Calculated properties

cubic OsWV2 (Fm-3m) by r2SCAN meta-GGA => occupation n_3d per V atom 3.9, barycentre of the filled part of the V 3d band referenced to the Fermi energy -2.53 eV, occupation n_5d per W atom 5.1, barycentre of the filled part of the W 5d band referenced to the Fermi energy -2.71 eV, occupation n_5d per Os atom 6.9, barycentre of the filled part of the Os 5d band referenced to the Fermi energy -3.62 eV
tetragonal CdAg2O4 (I4_1/a), Cd_i by HSE06 hybrid DFT (remark: further charges may be stable) => (2+/0) transition level above the valence band 1.50 eV, (2+/0) transition level below the conduction band 0.65 eV
cubic GaLi3 (Fm-3m), at 3 GPa by PET-OMAD-S (machine-learned potential) => atomic volume 14.1 Å3/atom
K2MnO4 (Pnma) by r2SCAN+U => O a-axis RMS displacement at 298 K 0.157 angstrom, u_rms(O) along b at 298 K 0.177 angstrom, rms displacement of O along c at 298 K 0.171 angstrom
Li(110)/YbPd(110) by r2SCAN+rVV10 => work per unit area to separate the interface into two free surfaces 1.50 J m⁻², shortest interfacial contact distance 2.72 angstrom, V_CPD 0.145 eV
monoclinic Nb2Se3 (P2_1/m) by r2SCAN meta-GGA (remark: has imaginary modes; without LO-TO splitting) => maximum zone-center phonon frequency (no LO-TO splitting) 307 cm⁻¹
orthorhombic GaFeV6 (Amm2) by r2SCAN meta-GGA => magnetisation μ0M 0.011 T, DOS spin polarization at EF 16 %
monoclinic Np2NaCs3Se6 (C2/m) by r2SCAN+rVV10 shifted to the HSE06 gap => n(589 nm, E ⊥ ab) 2.30, principal refractive index at 589 nm (38° from b) 2.49, RI at 589 nm (vibration direction 38° from a) 2.51
Ca2TaHfO6 (R3) by MS-PBEl (remark: doubtful: it includes the strain energy of another functional's geometry) => ΔEf -3.00 eV/atom
Zn2SnO4(010) [spinel (110)] covered by PrOBr(001) by r2SCAN+rVV10 with HSE06 band edges (remark: 4f levels left out) => band offset VBM(PrOBr) − VBM(Zn2SnO4) -1.49 eV, band offset CBM(PrOBr) − CBM(Zn2SnO4) 1.07 eV
rhombohedral Ag4Ru (R-3m) by rMS-RPBEl => magnetic moment 0.24 μB per atom
monoclinic Ti3PbO7 (P2_1/m), V_Ti, site 2e at 0.25 0.25 0.66 by r2SCAN with HSE06 band edges (remark: further charges may be stable) => no-phonon line energy for electron trapping by the defect in charge state -2 2.28 eV, lattice reorganization energy λ (e⁻ capture, initial q = -2) 1.18 eV, avg. phonon energy (e⁻ capture at q = -2) 59 meV, Huang–Rhys factor S (lower bound, electron capture, q = -2) 20.1, classical CC-diagram barrier to nonradiative electron trapping by a defect of charge -2 0.26 eV, PL peak position for radiative electron capture by the -2 charge state 1.10 eV
monoclinic Rb2N2Te (C2/c) by r2SCAN+rVV10 => conduction-band effective mass along b 1.6 m0, me* at 17° from the (100) plane normal 1.6 m0, electron effective mass along a direction 17° from [001] 1.8 m0
monoclinic C6H14N4O6 (P2_1/c), +4.5% biaxial strain in the (100) plane, other dimensions held by SG4 => calculated energy band gap 3.20 eV
monoclinic AgAuBr5 (C2/m), +0.8% biaxial strain in the (100) plane by rev-vdW-DF2 => atomic volume 31.9 Å3/atom
TiP2 (Pnma) by r2SCAN meta-GGA (remark: without LO-TO splitting) => maximum zone-center phonon frequency (no LO-TO splitting) 425 cm⁻¹
rhombohedral HgPbNa2Cl6 (R3), -0.75% uniaxial strain along [1-100] by GGA-PBEsol => static εr 12.4
orthorhombic Pd2FrSb (Pmmn) by r2SCAN+rVV10 => worst-axis ρ0λ 143 ×10⁻¹⁶ Ω m²
orthorhombic Hg4CdS3Te2 (Imm2) by r2SCAN meta-GGA (remark: without LO-TO splitting) => maximum zone-center phonon frequency (no LO-TO splitting) 243 cm⁻¹
triclinic MoYON2 (P1) by r2SCAN meta-GGA => first-neighbor distance r(Mo–N) 1.82 angstrom, first-neighbor distance r(Mo–O) 2.08 angstrom, first-neighbor distance r(Y–O) 2.22 angstrom
monoclinic ThSrLi2Se4 (P2/m) by r2SCAN+rVV10 => magnitude of e²qQ/h at the Th site 1153 MHz, highest NQR transition frequency for Th 319 MHz
orthorhombic AlCu (Pnma) by r2SCAN meta-GGA => bulk modulus B 124 GPa
tetragonal Al4ZnCu3La2 (P-4m2) by r2SCAN meta-GGA => abs. cross section per particle volume (small sphere in water, 400–700 nm) 18 μm²/μm³, abs. cross section per particle volume (small sphere in water, 700–1350 nm) 7.1 μm²/μm³
LaPd7As2 (I4/mmm) by r2SCAN meta-GGA => bulk modulus B 133 GPa